Computed values

Compound & Space group & Functional & Remark & Longitudinal sound speed [km/s] & Minimum lattice thermal conductivity [W/(m K)] \\
\hline
tetragonal PdRhSb$_{2}$Sr & P4/nmm & r2SCAN & metallic, and in good metals electrons carry most of the heat & 3.90 & 0.50 \\